Calculated properties

compound & space group & functional & result \\
\hline
LiBi & P63/mmc & GGA-PBEsol & cell volume 89.90 Å³; number of atoms in the cell 4; volume per atom 22.47 Å³ \\
Ba2Au3In2 & C2/m & r²SCAN & cell volume 862.1 Å³; number of atoms in the cell 28 \\
NiPt$_2$Y$_2$ & Immm, No. 71 & GGA-PBEsol & cell volume (10 atoms) 192.7 Å³ \\
α-NaVO3 & C2/c & MACE-MPA-0 (machine-learned potential) & cell volume 612.3 Å³; number of atoms in the cell 40 \\
MoSn$_{11}$Pb$_4$Te$_{16}$ & I4/mmm, No. 139 & r2SCAN+rVV10 & cell volume (64 atoms) 2040 Å³ \\
SrB$_2$CrO$_6$ & P$\bar{1}$, No. 2 & PBE+U & cell volume (10 atoms) 114.0 Å³; volume per atom 11.40 Å³ \\
TaCsS$_3$ & Cmc2$_1$, No. 36 & r2SCAN+rVV10 & cell volume (Z = 4) 552.2 Å³; volume per atom 27.61 Å³ \\
calcium hydride & P$\bar{6}$2m, No. 189 & r²SCAN & cell volume (9 atoms) 104.9 Å³ \\
NaClF$_6$ & R$\bar{3}$, No. 148 & PBE0-1/3 & cell volume (hexagonal axes, 24 atoms) 313.5 Å³ \\
B1-molybdenum mononitride & - & GGA-PBEsol & cell volume 79.24 Å³; number of atoms in the cell 8 \\
Co$_2$NbSb & Fm$\bar{3}$m, No. 225 & LDA & cell volume 218.1 Å³; number of atoms in the cell 16 \\
Na$_3$YO$_4$H$_2$ & R$\bar{3}$m, No. 166 & r²SCAN & cell volume (hexagonal axes) 337.2 Å³; number of atoms in the cell 30 \\